Computed values

Crystal; Symmetry; Functional; Result; experimental value
Gd2Mo3O12; C2/c; Boltzmann equation in r2SCAN; "off-diagonal fraction κ_OD/κ_L at 300 K (BTE, r2SCAN) 53.28 %; mean relative phonon linewidth at 300 K (BTE, r2SCAN) 7.19 %"; -
CdGeO3; C2/c; Boltzmann equation in r2SCAN; "off-diagonal fraction κ_OD/κ_L at 300 K (BTE, r2SCAN) 9.51 %; highest-to-lowest directional ratio of lattice thermal conductivity κ_l at 300 K obtained by solving the BTE with r2SCAN force constants 1.52; worst-direction phonon thermal conductivity k_ph at 300 K (Boltzmann transport, r2SCAN) 3.03 W/(m K); mean relative phonon linewidth at 300 K (BTE, r2SCAN) 2.28 %; average lattice thermal conductivity at 300 K (r2SCAN) 3.61 W/(m K)"; -
GdKS4; P4/nbm; Boltzmann equation in r2SCAN; "off-diagonal fraction κ_OD/κ_L at 300 K (BTE, r2SCAN) 4.37 %; mean phonon Γ/ω (r2SCAN, 300 K) 2.1 %"; -
CuMo2O8Tm; C2/c; Boltzmann equation in r2SCAN; "off-diagonal fraction κ_OD/κ_L at 300 K (BTE, r2SCAN) 17.69 %; highest-to-lowest directional ratio of lattice thermal conductivity κ_l at 300 K obtained by solving the BTE with r2SCAN force constants 2.13; worst-direction phonon thermal conductivity k_ph at 300 K (Boltzmann transport, r2SCAN) 1.65 W/(m K); mean relative phonon linewidth at 300 K (BTE, r2SCAN) 2.95 %; average lattice thermal conductivity at 300 K (r2SCAN) 2.5 W/(m K)"; -
CdCsPrTe3; Cmcm; Boltzmann equation in r2SCAN; "off-diagonal fraction κ_OD/κ_L at 300 K (BTE, r2SCAN) 10.83 %; highest-to-lowest directional ratio of lattice thermal conductivity κ_l at 300 K obtained by solving the BTE with r2SCAN force constants 3.83; worst-direction phonon thermal conductivity k_ph at 300 K (Boltzmann transport, r2SCAN) 0.27 W/(m K); mean relative phonon linewidth at 300 K (BTE, r2SCAN) 3.09 %; average lattice thermal conductivity at 300 K (r2SCAN) 0.651 W/(m K)"; -
Be3Te4Zn; P-43m; Boltzmann equation in r2SCAN+rVV10; "off-diagonal fraction κ_OD/κ_L at 300 K (BTE, r2SCAN) 0.79 %; highest-to-lowest directional ratio of lattice thermal conductivity κ_l at 300 K obtained by solving the BTE with r2SCAN force constants 1.00; worst-direction phonon thermal conductivity k_ph at 300 K (Boltzmann transport, r2SCAN) 26.14 W/(m K); mean relative phonon linewidth at 300 K (BTE, r2SCAN) 0.44 %; average κ_L at 300 K (BTE, r2SCAN) 26.14 W/(m K)"; -
GeSbScTe4; Pnma; Boltzmann equation in r2SCAN+rVV10; "off-diagonal fraction κ_OD/κ_L at 300 K (BTE, r2SCAN) 9.00 %; highest-to-lowest directional ratio of lattice thermal conductivity κ_l at 300 K obtained by solving the BTE with r2SCAN force constants 6.36; worst-direction phonon thermal conductivity k_ph at 300 K (Boltzmann transport, r2SCAN) 0.35 W/(m K); mean relative phonon linewidth at 300 K (BTE, r2SCAN) 2.00 %; average κ_L at 300 K (BTE, r2SCAN) 1.00 W/(m K)"; -
chalcopyrite GaLiTe2; I-42d; Boltzmann equation in r2SCAN+rVV10; "off-diagonal fraction κ_OD/κ_L at 300 K (BTE, r2SCAN) 1.42 %; highest-to-lowest directional ratio of lattice thermal conductivity κ_l at 300 K obtained by solving the BTE with r2SCAN force constants 1.36; worst-direction phonon thermal conductivity k_ph at 300 K (Boltzmann transport, r2SCAN) 5.28 W/(m K); mean relative phonon linewidth at 300 K (BTE, r2SCAN) 1.01 %; isotropically averaged lattice contribution to the thermal conductivity at 300 K (vdW-corrected r2SCAN) 5.91 W/(m K)"; -
RuSi2; Cmce; Boltzmann equation in r2SCAN; "off-diagonal fraction κ_OD/κ_L at 300 K (BTE, r2SCAN) 2.38 %; lattice thermal conductivity anisotropy κ_max/κ_min at 300 K (r2SCAN) 1.14; lowest directional κ_L at 300 K (r2SCAN) 18.79 W/(m K); mean phonon Γ/ω (r2SCAN, 300 K) 0.4 %; average κ_L at 300 K (BTE, r2SCAN) 19.93 W/(m K)"; -
ordered InAs0.25P0.75; Amm2; Boltzmann equation in r2SCAN+rVV10; "off-diagonal fraction κ_OD/κ_L at 300 K (BTE, r2SCAN) 0.22 %; highest-to-lowest directional ratio of lattice thermal conductivity κ_l at 300 K obtained by solving the BTE with r2SCAN force constants 1.12; worst-direction phonon thermal conductivity k_ph at 300 K (Boltzmann transport, r2SCAN) 32.59 W/(m K); mean relative phonon linewidth at 300 K (BTE, r2SCAN) 0.59 %; average κ_L at 300 K (BTE, r2SCAN) 33.90 W/(m K)"; -
GaHgSbTe; R3m; Boltzmann equation in r2SCAN+rVV10; "off-diagonal fraction κ_OD/κ_L at 300 K (BTE, r2SCAN) 4.17 %; mean relative phonon linewidth at 300 K (BTE, r2SCAN) 4.49 %"; -
AuCuSiTe4Zn; I-4; Boltzmann equation in r2SCAN+rVV10; "off-diagonal fraction κ_OD/κ_L at 300 K (BTE, r2SCAN) 9.02 %; highest-to-lowest directional ratio of lattice thermal conductivity κ_l at 300 K obtained by solving the BTE with r2SCAN force constants 1.36; worst-direction phonon thermal conductivity k_ph at 300 K (Boltzmann transport, r2SCAN) 0.81 W/(m K); mean relative phonon linewidth at 300 K (BTE, r2SCAN) 3.61 %; average κ_L at 300 K (BTE, r2SCAN) 1.00 W/(m K)"; -
α-Ge3N4; -; Boltzmann equation in r2SCAN; "off-diagonal fraction κ_OD/κ_L at 300 K (BTE, r2SCAN) 0.80 %; highest-to-lowest directional ratio of lattice thermal conductivity κ_l at 300 K obtained by solving the BTE with r2SCAN force constants 1.52; worst-direction phonon thermal conductivity k_ph at 300 K (Boltzmann transport, r2SCAN) 38.85 W/(m K); mean relative phonon linewidth at 300 K (BTE, r2SCAN) 0.21 %; average κ_L at 300 K (BTE, r2SCAN) 45.58 W/(m K); average lattice thermal conductivity at 300 K for a grain size of 20 nm (r2SCAN) 6.55 W/(m K)"; -
ordered CuAlTe1.5S0.5; C2; Boltzmann equation in r2SCAN; "off-diagonal fraction κ_OD/κ_L at 300 K (BTE, r2SCAN) 0.87 %; highest-to-lowest directional ratio of lattice thermal conductivity κ_l at 300 K obtained by solving the BTE with r2SCAN force constants 1.22; worst-direction phonon thermal conductivity k_ph at 300 K (Boltzmann transport, r2SCAN) 6.26 W/(m K); mean relative phonon linewidth at 300 K (BTE, r2SCAN) 1.82 %; average κ_L at 300 K (BTE, r2SCAN) 6.92 W/(m K)"; -
LuO4Y; Cm; Boltzmann equation in r2SCAN; "off-diagonal fraction κ_OD/κ_L at 300 K (BTE, r2SCAN) 1.01 %; highest-to-lowest directional ratio of lattice thermal conductivity κ_l at 300 K obtained by solving the BTE with r2SCAN force constants 1.43; worst-direction phonon thermal conductivity k_ph at 300 K (Boltzmann transport, r2SCAN) 12.52 W/(m K); mean relative phonon linewidth at 300 K (BTE, r2SCAN) 1.21 %; average lattice thermal conductivity at 300 K (r2SCAN) 15.7 W/(m K)"; -
S2Te7; C2; Boltzmann equation in r2SCAN+rVV10; "off-diagonal fraction κ_OD/κ_L at 300 K (BTE, r2SCAN) 6.92 %; highest-to-lowest directional ratio of lattice thermal conductivity κ_l at 300 K obtained by solving the BTE with r2SCAN force constants 1.85; worst-direction phonon thermal conductivity k_ph at 300 K (Boltzmann transport, r2SCAN) 0.87 W/(m K); mean relative phonon linewidth at 300 K (BTE, r2SCAN) 2.56 %; average κ_L at 300 K (BTE, r2SCAN) 1.17 W/(m K)"; -
ordered CuGa0.5Al0.5S2; I-4; Boltzmann equation in r2SCAN; "off-diagonal fraction κ_OD/κ_L at 300 K (BTE, r2SCAN) 1.43 %; lattice thermal conductivity anisotropy κ_max/κ_min at 300 K (r2SCAN) 1.05; lowest directional κ_L at 300 K (r2SCAN) 7.93 W/(m K); mean phonon Γ/ω (r2SCAN, 300 K) 2.7 %; average κ_L at 300 K (BTE, r2SCAN) 8.19 W/(m K)"; -
CuGa5Se8; P-42m; Boltzmann equation in r2SCAN; "off-diagonal fraction κ_OD/κ_L at 300 K (BTE, r2SCAN) 2.00 %; lattice thermal conductivity anisotropy κ_max/κ_min at 300 K (r2SCAN) 1.54; lowest directional κ_L at 300 K (r2SCAN) 4.75 W/(m K); mean phonon Γ/ω (r2SCAN, 300 K) 1.0 %; average κ_L at 300 K (BTE, r2SCAN) 6.46 W/(m K)"; -
Mg2Si5N8; Cc; Boltzmann equation in r2SCAN; "off-diagonal fraction κ_OD/κ_L at 300 K (BTE, r2SCAN) 8.58 %; highest-to-lowest directional ratio of lattice thermal conductivity κ_l at 300 K obtained by solving the BTE with r2SCAN force constants 1.78; worst-direction phonon thermal conductivity k_ph at 300 K (Boltzmann transport, r2SCAN) 6.64 W/(m K); mean relative phonon linewidth at 300 K (BTE, r2SCAN) 1.55 %; average lattice thermal conductivity at 300 K (r2SCAN) 9.13 W/(m K)"; -
CuHfTe3Tl; Pnma; Boltzmann equation in r2SCAN+rVV10; "off-diagonal fraction κ_OD/κ_L at 300 K (BTE, r2SCAN) 15.32 %; highest-to-lowest directional ratio of lattice thermal conductivity κ_l at 300 K obtained by solving the BTE with r2SCAN force constants 3.46; worst-direction phonon thermal conductivity k_ph at 300 K (Boltzmann transport, r2SCAN) 0.35 W/(m K); mean relative phonon linewidth at 300 K (BTE, r2SCAN) 3.63 %; average κ_L at 300 K (BTE, r2SCAN) 0.74 W/(m K)"; -
LuO3Sc; P63cm; Boltzmann equation in r2SCAN; "off-diagonal fraction κ_OD/κ_L at 300 K (BTE, r2SCAN) 7.40 %; highest-to-lowest directional ratio of lattice thermal conductivity κ_l at 300 K obtained by solving the BTE with r2SCAN force constants 1.17; worst-direction phonon thermal conductivity k_ph at 300 K (Boltzmann transport, r2SCAN) 8.13 W/(m K); mean relative phonon linewidth at 300 K (BTE, r2SCAN) 1.99 %; average lattice thermal conductivity at 300 K (r2SCAN) 9 W/(m K)"; LuO3Sc (cubic sesquioxide, Ia-3): thermal conductivity 3.9 W/(m K) (single crystal, undoped)
CrScSe4V; Cm; Boltzmann equation in r2SCAN; "off-diagonal fraction κ_OD/κ_L at 300 K (BTE, r2SCAN) 1.85 %; mean relative phonon linewidth at 300 K (BTE, r2SCAN) 0.93 %"; -